DFT results

[r2SCAN+rVV10] Cs2Pt [P63/mmc]: unit cell volume = 216.2 Å³, number of atoms in the cell = 6
[r2SCAN+rVV10] Hg2ZnSe3 [Imm2]: cell volume (12 atoms) = 319.0 Å³
[SevenNet-0 (machine-learned potential)] BaSrFeSbO6 [F-43m]: volume of the conventional unit cell = 535.1 Å³, number of atoms in the cell = 40, volume per atom = 13.38 Å³
[PBEsol+D3] InGaS2 [P-6m2]: volume of the unit cell = 184.3 Å³, number of formula units Z = 2
[r2SCAN] CaPd2Ge2 [I4/mmm]: cell volume = 187.8 Å³, number of formula units Z = 2, volume per atom = 18.78 Å³
[r2SCAN] Ca2TaPt3Ge4 [P-4m2, no. 115]: conventional cell volume = 190.7 Å³, number of formula units Z = 1, volume per atom = 19.07 Å³
[r2SCAN] Ag2AlInSTe3 [P1]: unit cell volume (8 atoms) = 237.5 Å³
[r2SCAN+rVV10] SnHfWS6 [P3m1]: volume of the conventional unit cell (Z = 1) = 189.3 Å³
[HSE06+D3] HfAu3 [Pmmn, no. 59]: conventional cell volume (8 atoms) = 137.4 Å³
[MACE-MPA-0 (machine-learned potential)] Pb3CdTe4 [P4/mmm, no. 123]: cell volume (Z = 1) = 270.9 Å³
[HSE06] Al7P2As3Sb2 [R3m]: unit cell volume (hexagonal axes) = 1005 Å³, number of atoms in the cell = 42
[HSE06+D3(BJ)] YMgNS [R-3m, no. 166]: cell volume V (hexagonal axes, 24 atoms) = 412.6 Å³
[PET-OMAD-S (machine-learned potential)] KAlS2 [R-3m, no. 166]: unit cell volume (hexagonal axes) = 241.0 Å³, number of formula units Z = 3
[PET-OMat-S (machine-learned potential)] FeCo2Ni [P-6m2, no. 187]: unit cell volume = 43.12 Å³, number of formula units Z = 1
[BEEF-vdW] Pd8Ga6SnGe [R3, no. 146]: unit-cell volume (hexagonal axes) = 776.1 Å³, number of atoms in the cell = 48
[PBEsol] La3RuZn2 [P4/mmm, no. 123]: unit-cell volume (6 atoms) = 144.1 Å³, volume per atom = 24.01 Å³